DFT results

When CuNCO (space group Cm, #8) (+3.6% strain along the [010] axis, no transverse cell relaxation) is calculated with TASK (remark: doubtful), the hole mass (harmonic mean over directions) is 3.692 m_e.
We ran r2SCAN on Sn2Si7Ge (space group Cm, #8) and found that its hole mass (harmonic mean over directions) is 0.175 m_e, its highest zone-centre vibration of the computed cell is 491.6 cm⁻¹ and its energy of mixing from SnSi4 and SnGe4 in the C2/m structure is 5.944 meV/atom.
We ran N12 on NaRbK2OI2 (space group I4mm, #107) (remark: doubtful) and found that its hole mass (harmonic mean over directions) is 1.770 m_e.
When CaAl2Te4 (space group I422, #97) is calculated with rev-vdW-DF2 (remark: doubtful), the hole mass (harmonic mean over directions) is 0.478 m_e.
We ran r2SCAN on VCr3S6 (space group R-3) (remark: not the ground state) and found that its hole mass (harmonic mean over directions) is 1.028 m_e, its highest zone-centre vibration of the computed cell is 360.4 cm⁻¹ and its largest spin moment on one atom is 2.933 μB.
We ran r2SCAN on K2TaBiO6 (space group Fm-3m, #225) (remark: doubtful) and found that its hole mass (harmonic mean over directions) is 1.425 m_e.
When Ca4BiTeSBr (space group I-4m2, #119) is calculated with r2SCAN (remark: doubtful), the hole mass (harmonic mean over directions) is 0.730 m_e.
We ran r2SCAN on GeSi4C4Sn (space group I-4, #82) (remark: doubtful) and found that its hole mass (harmonic mean over directions) is 0.687 m_e.
We ran PBEsol on Na2HgGeSSe3 (space group Cm) (remark: doubtful) and found that its hole mass (harmonic mean over directions) is 0.937 m_e.
We ran r2SCAN on Fr3YLu2S6 (space group C2/m, #12) (P = 1 GPa) and found that its hole mass (harmonic mean over directions) is 0.578 m_e.
We ran PBEsol on KTaP2 (space group I-42d, #122) and found that its hole mass (harmonic mean over directions) is 0.560 m_e.
When Pb3SnTe4 (space group C2/m, #12) is calculated with HISS (remark: doubtful), the hole mass (harmonic mean over directions) is 0.101 m_e.